Calculated properties

formula; symmetry; functional; result
V3Pd6CuAg2; Cmmm; DFT (r2SCAN); "unit cell volume 350.2 Å³; number of atoms in the cell 24; volume per atom 14.59 Å³"
BaCl2; Pnma; MACE-MPA-0 (machine-learned potential); unit cell volume (12 atoms) 371.1 Å³
NaYAsBr; P4/mmm; DFT-PBEsol; "conventional cell volume 97.70 Å³; number of atoms in the cell 4"
Nb5W; C2/m; DFT-PBEsol; "cell volume V (Z = 2) 205.7 Å³; volume per atom 17.14 Å³"
SrAuSn; P4/nmm; DFT (LDA); "cell volume 159.3 Å³; number of formula units Z 2"
CdZnTe2; P3m1; bond-order (force field); "unit cell volume 245.6 Å³; number of formula units Z 2"
Si2N2O; Cmc2_1; mBEEF; "unit cell volume 236.5 Å³; number of formula units Z 4"
MgZrN2; R-3m; DFT-PBEsol; "unit cell volume (hexagonal axes, 12 atoms) 135.8 Å³; volume per atom 11.32 Å³"
Cs3Bi2V3O12; P6_3; DFT (r2SCAN); conventional cell volume (Z = 2) 795.2 Å³
KMn2AsSe; I4mm; DFT (r2SCAN); unit-cell volume (10 atoms) 242.9 Å³
Zn3NiS5; P2_1; r2SCAN+rVV10; unit cell volume (72 atoms) 1299 Å³
HfAuGa; F-43m; DFT-PBEsol; volume of the unit cell (12 atoms) 237.6 Å³
CaRbF3; Pm-3m; LAK; "unit cell volume 88.46 Å³; number of formula units Z 1"
InSbSeTe2; R3m; MACE-MPA-0+D3(BJ) (machine-learned potential); cell volume (hexagonal axes, Z = 3) 435.4 Å³
HgCdSeTe; R3m; DFT-PBE; "unit cell volume (hexagonal axes) 401.7 Å³; number of formula units Z 3; volume per atom 33.48 Å³"
V2Nb2CN; P3m1; DFT-PBEsol; cell volume V (6 atoms) 72.52 Å³
Pt4Bi5P3; R3; DFT-PBEsol; cell volume (hexagonal axes, 36 atoms) 768.4 Å³
Fr2MoAgCl6; Fm-3m; DFT-PBEsol; "unit-cell volume 1086 Å³; number of formula units Z 4"
Li5InO4; P2/m; SevenNet-l3i5 (machine-learned potential); "conventional cell volume 95.39 Å³; number of formula units Z 1"
SnSi3; R3m; DFT (LDA); "cell volume (hexagonal axes) 277.5 Å³; number of formula units Z 3; volume per atom 23.12 Å³"
InB2N3; R32; rVV10; unit-cell volume (hexagonal axes, Z = 6) 513.7 Å³
LiAlCl4; I-4; r2SCAN+rVV10; cell volume V (Z = 2) 298.4 Å³
YGaAl4N6; Cm; PET-OMat-S (machine-learned potential); "unit cell volume (24 atoms) 286.8 Å³; volume per atom 11.95 Å³"
Lu2ScInN; P4/mmm; DFT-PBEsol; cell volume V (Z = 1) 94.80 Å³